Computed values

wurtzite CdS [P63mc] | r²SCAN | unit cell volume: 101.9 Å³ | number of formula units Z: 2 | volume per atom: 25.47 Å³
BeZn3S4 [I-42m, #121] | r²SCAN | unit cell volume: 291.0 Å³ | number of formula units Z: 2
GaInAs2O8 [C2, #5] | r²SCAN+D3(BJ)-ATM | conventional cell volume: 353.5 Å³ | number of atoms in the cell: 24
In3GaN4 [Cm] | GGA-PBEsol | cell volume: 230.5 Å³ | number of formula units Z: 2
Pd4Pt4Si3Ge [I4mm] | SOGGA | unit cell volume (24 atoms): 355.1 Å³
Pb8Se3S3Te2 [F222, #22] | r²SCAN | unit cell volume: 1910 Å³ | number of atoms in the cell: 64 | volume per atom: 29.85 Å³
GaAlCu2Y [Fmm2, #42] | PET-OMAD-S (machine-learned potential) | volume of the conventional unit cell (Z = 4): 335.6 Å³
Al2Fe5Mo [R-3m, #166] | revTPSS | unit cell volume (hexagonal axes, Z = 3): 277.7 Å³
Mn4Zn5Ga [P4/m] | r²SCAN | volume of the unit cell: 141.9 Å³ | number of formula units Z: 1 | volume per atom: 14.19 Å³
Hf3Zr5Au8In4 [Amm2] | HSE | cell volume (40 atoms): 806.0 Å³ | volume per atom: 20.15 Å³
NbAlN2 [P63/mmc, #194] | r²SCAN+rVV10 | cell volume: 75.28 Å³ | number of formula units Z: 2
CoBiAsO6 [P312, #149] | r²SCAN+U | conventional cell volume (Z = 1): 103.8 Å³ | volume per atom: 11.53 Å³
Ho5PS4 [I4/m, #87] | r²SCAN | unit cell volume (Z = 2): 417.2 Å³
SnGeTe2 [Imma] | LDA | cell volume: 895.3 Å³ | number of formula units Z: 8 | volume per atom: 27.98 Å³
CoSc2 [I4/mcm, #140] | r²SCAN+rVV10 | cell volume V: 222.4 Å³ | number of formula units Z: 4
Hg3MgGe2Se8 [C2, #5] | GGA-PBE | volume of the conventional unit cell: 781.9 Å³ | number of atoms in the cell: 28